First-principles data

- CaAg(CO3)2 (C2/c, No. 15): r2SCAN crystallographic density D_x 3.62 g/cm3
- alpha-Hg3S2Cl2 (I213): r²SCAN+rVV10 crystallographic density D_x 6.85 g/cm3 [experiment: density 6.89 g/cm³ (corderoite (α), cubic)]